DFT results

| crystal | symmetry | system | functional | result |
|---|---|---|---|---|
| Fe7Sn | Im-3m | transition: Curie | r²SCAN linear response | mean-field Curie temperature by linear response 2250 K; Curie-Weiss temperature by linear response 2245 K; magnon bandwidth by linear response 898 meV |
| ScIn2AlO6 | R3 | neutral antisite In on the Al sublattice, 40 atoms/cell | DFT (r2SCAN) | mean outward shift of the defect site's first shell of neighbours 0.179 Å; largest shift of a host atom 0.217 Å |